First-principles data

Formula, Space group, Functional, ΔH_mix relative to TiC (Fm-3m) and VC (Fm-3m) [meV/atom]
TiVC2, No. 123, RPA@r²SCAN, 2.818